First-principles data

## O6SrTi2Zr (P4/mmm)
MACE-MPA-0 (machine-learned potential) results
volume of the unit cell (Z = 1): 118.2 Å³

## CdSe4TeZn4 (I-4m2)
r2SCAN+rVV10 results
volume of the unit cell: 493.0 Å³
number of formula units Z: 2
volume per atom: 24.65 Å³

## Cu2Na2S4Zr (C2/m)
r2SCAN meta-GGA results
volume of the unit cell: 333.2 Å³
number of atoms in the cell: 18

## Mo3Sc2Sn4 (Immm)
r2SCAN meta-GGA results
volume of the unit cell: 761.4 Å³
number of atoms in the cell: 36
volume per atom: 21.15 Å³

## CN3Nb2V2 (Cm)
DFT (PBE) results
volume of the unit cell: 160.9 Å³
number of atoms in the cell: 16
volume per atom: 10.06 Å³

## rock-salt aluminium arsenide
DFT (PBE) results
volume of the unit cell (Z = 4): 149.9 Å³
volume per atom: 18.73 Å³

## C24H16N2 (P2_1/c)
rVV10 results
remark: doubtful: the cell isn't fully relaxed
volume of the unit cell (Z = 2): 771.5 Å³

## Ga3Mn2 (P4/m)
r2SCAN meta-GGA results
volume of the unit cell: 142.7 Å³
number of atoms in the cell: 10

## Ag2Au10Cu21Pd3 (Pmmm)
r2SCAN meta-GGA results
volume of the unit cell (Z = 1): 496.4 Å³

## rock-salt LaS (Fm-3m)
DFT-LDA results
volume of the unit cell (8 atoms): 192.3 Å³
volume per atom: 24.03 Å³

## Nd2Pd3Sb4 (Cmce)
r2SCAN+rVV10 results
volume of the unit cell: 805.0 Å³
number of atoms in the cell: 36

## CuF7Ni (P-1)
r2SCAN meta-GGA results
volume of the unit cell (18 atoms): 218.2 Å³
volume per atom: 12.12 Å³

## Pd3Sr3Zn (C2/m)
r2SCAN meta-GGA results
volume of the unit cell: 708.1 Å³
number of atoms in the cell: 28

## GeO8Zr3 (I-42m)
rigid-ion Morse (force field) results
volume of the unit cell: 265.9 Å³
number of formula units Z: 2

## MoTa5 (C2/m)
EAM (force field) results
volume of the unit cell (12 atoms): 210.6 Å³

## MgZn3TeSe3 (Cm)
PET-OMAD-S (machine-learned potential) results
volume of the unit cell: 395.9 Å³
number of atoms in the cell: 16
volume per atom: 24.75 Å³

## F4MnNa (C2/m)
r2SCAN meta-GGA results
volume of the unit cell: 154.6 Å³
number of formula units Z: 2
volume per atom: 12.88 Å³

## Ba2YAg5S6 (C2/m)
r2SCAN meta-GGA results
volume of the unit cell: 651.9 Å³
number of formula units Z: 2
volume per atom: 23.28 Å³

## SnGe4C (I-4m2)
PET-OMAD-S (machine-learned potential) results
volume of the unit cell (Z = 2): 243.7 Å³
volume per atom: 20.31 Å³

## Na3TeTl2 (P-3m1)
DFT (PBE) results
volume of the unit cell: 182.2 Å³
number of atoms in the cell: 6
volume per atom: 30.37 Å³

## Al3Au4Sc (R-3m)
r2SCAN meta-GGA results
volume of the unit cell (hexagonal axes, Z = 3): 409.7 Å³
volume per atom: 17.07 Å³

## lithium ozonide (Imm2)
DFT (PBEsol) results
volume of the unit cell: 74.65 Å³
number of atoms in the cell: 8

## SnZr2 (I4/mmm)
DFT (PBEsol) results
volume of the unit cell (Z = 2): 130.5 Å³

## Nb3Cu2 (I4/mmm)
DFT (PBEsol) results
remark: doubtful: it relaxed to a cell whose proportions differ from the given one's by over 8%
volume of the unit cell: 153.0 Å³
number of atoms in the cell: 10
volume per atom: 15.30 Å³

## scandium orthotantalate (P2_1)
r2SCAN meta-GGA results
volume of the unit cell: 131.4 Å³
number of atoms in the cell: 12

## Cu2SbSn (R-3m)
DFT (PBEsol) results
volume of the unit cell (hexagonal axes): 228.5 Å³
number of formula units Z: 3

## ordered Bi2S0.5Se2.5 (C2/m)
PET-OMat-S+D3(BJ) (machine-learned potential) results
volume of the unit cell (20 atoms): 556.1 Å³
volume per atom: 27.81 Å³

## HfS6TiZr (P3m1)
PBE+D3(BJ) results
volume of the unit cell: 184.4 Å³
number of atoms in the cell: 9
volume per atom: 20.48 Å³

## hcp metallic silver (P6_3/mmc)
DFT-LDA results
volume of the unit cell: 32.12 Å³
number of atoms in the cell: 2

## GeN6Ti2W (P2_1/c)
r2SCAN meta-GGA results
volume of the unit cell: 990.4 Å³
number of formula units Z: 8

## Ac2H2SeTe (P-3m1)
SevenNet-l3i5 (machine-learned potential) results
volume of the unit cell: 142.6 Å³
number of formula units Z: 1

## KNa2SbO4 (I-42m)
DFT-LDA results
volume of the unit cell (Z = 2): 245.2 Å³
volume per atom: 15.32 Å³